Sc₄IrPt₂ in R3̄m, #166
functional: r2SCAN
magnetic moment: 0.00 μB per formula unit

Ni₅Cu₈Te₂ in Amm2, #38
functional: r2SCAN
remark: the magnetic order is undecided
magnetic moment: 0.27 μB per formula unit

La₂FeTiO₆ in P4/mmm, #123
functional: PBE
remark: doubtful; another spin order may be lower
magnetic moment: 1.86 μB per formula unit

Pd₄AuIn in C2/m, #12
functional: r2SCAN
magnetic moment: 0.00 μB per formula unit

Co₃CuAl₄ in Pmmm, #47
functional: r2SCAN
remark: another spin order may be lower
magnetic moment: 2.20 μB per formula unit

Hf₄TaN₄ in I4/m, #87
functional: r2SCAN+rVV10
magnetic moment: 0.00 μB per formula unit

KZnP in P-6m2
functional: r2SCAN
magnetic moment: 0.00 μB per formula unit

TiIrGe in Pnma, #62
functional: r2SCAN
magnetic moment: 0.00 μB per formula unit

Na₂LiScO₂(N₃)₂ in C2/m, #12
functional: r2SCANh
magnetic moment: 0.00 μB per formula unit

SrSnVO₅ in C2/c, #15
functional: r2SCAN+U
magnetic moment: 0.00 μB per formula unit

Ta₂VCo₃ in R3̄m, #166
functional: PBE
magnetic moment: 0.00 μB per formula unit

DyPtAu in Cmcm
functional: r2SCAN
remark: 4f moments left out
magnetic moment: 0.00 μB per formula unit

LiPtCoF6 in Cc
functional: PBE+U
magnetic moment: 0.00 μB per formula unit

hexagonal antiperovskite Ba₃SbN in P6₃/mmc, #194
functional: r2SCAN
magnetic moment: 0.00 μB per formula unit

O3-type sodium ferrite
functional: r2SCAN+U
magnetic moment: 0.00 μB per formula unit

tantalum dihydride (TaH₂) in Pnma, #62
functional: r2SCAN
magnetic moment: 0.00 μB per formula unit

WFe₄Zn in F4̄3m, #216
functional: r2SCAN
magnetic moment: 7.75 μB per formula unit

NiPtPd₄Au₂ in I4/mmm, #139
functional: r2SCAN
remark: another spin order may be lower
magnetic moment: 2.67 μB per formula unit

CaZrNb₂N₄ in Pnnm, #58
functional: r2SCAN
magnetic moment: 0.00 μB per formula unit

Mn₂Fe₃Pt₃Ni₄ in Pm, #6
functional: r2SCAN
remark: another spin order may be lower
magnetic moment: 19.93 μB per formula unit

ScV₂B₆ in P6/mmm, #191
functional: r2SCAN
magnetic moment: 0.00 μB per formula unit

Na₂Sr₂(SO₄)₃ in I2₁3, #199
functional: HSE06
magnetic moment: 0.00 μB per formula unit

TmCr₆GaGe₅ in Pm, #6
functional: r2SCAN
remark: 4f moments left out
magnetic moment: 0.00 μB per formula unit

Bi-2212 (BSCCO-2212) in I4/mmm, #139
functional: r2SCAN
magnetic moment: 0.00 μB per formula unit